Computed values

TM gives NiMnSTe (#160) a density of states within about 0.2 eV of the Fermi energy of 0.526 states/eV per atom, a mean Fermi speed of 3.768 10⁵ m/s, a spin polarization near E_F of 36.75 % and a maximum spin magnetic moment on a single atom of 3.850 Bohr magnetons.